Simulation summary

* lead zirconate (PbZrO₃) in P2₁/m, uniaxial [010] strain of -2.4%: HSE06 calculated electronic band gap 3.75 eV